RhCoNiAl3 (space group P4mm) by MACE-MPA-0 (machine-learned potential) => volume of the unit cell (6 atoms) 74.28 Å³
CdZnS2 (space group R3m) by DFT (LDA) => unit cell volume (hexagonal axes) 252.4 Å³, number of atoms in the cell 12
Gd2V2O7 (space group P-1) by r2SCAN+U => unit cell volume 285.8 Å³, number of atoms in the cell 22
diamond-cubic germanium by DFT (LDA) => unit cell volume 174.9 Å³, number of atoms in the cell 8, volume per atom 21.86 Å³
BaLa2BeO5 (space group P21/c) by DFT (r2SCAN) => unit-cell volume 507.2 Å³, number of atoms in the cell 36, volume per atom 14.09 Å³
silver aluminium sulfide (space group Ama2) by MS-PBEl => volume of the conventional unit cell 694.6 Å³, number of atoms in the cell 32
La2OCl (space group R-3m) by DFT (r2SCAN) => unit-cell volume (hexagonal axes) 253.4 Å³, number of formula units Z 3
cinnabar-type HgO (space group P3121) by PBE+D3(BJ) => unit-cell volume 100.9 Å³, number of atoms in the cell 6
Pt2CuAl2 (space group P3m1) by DFT-PBE => unit cell volume (5 atoms) 80.38 Å³, volume per atom 16.08 Å³
GeSc2Te4 (space group R3m) by DFT (LDA) => conventional cell volume (hexagonal axes, 21 atoms) 573.3 Å³
InGa3P2As2 (space group R3m) by DFT (LDA) => unit cell volume (hexagonal axes, 24 atoms) 533.2 Å³
perovskite strontium stannate (space group Pnma) by MACE-MPA-0+D3(BJ) (machine-learned potential) => unit cell volume (20 atoms) 268.9 Å³
Mg2TeSe (space group I-42d) by r2SCAN+rVV10 => cell volume V 471.8 Å³, number of atoms in the cell 16
ZrCuPdAl (space group F-43m) by DFT (r2SCAN) => unit cell volume 252.9 Å³, number of atoms in the cell 16
Tl2SnPbS3 (space group Cm) by LC-ωPBE+SOC (remark: doubtful: it relaxed to a cell whose proportions differ from the given one's by over 8%) => cell volume (14 atoms) 396.7 Å³
cesium trivanadate (space group P21/m) by r2SCAN+rVV10 => cell volume V 340.8 Å³, number of formula units Z 2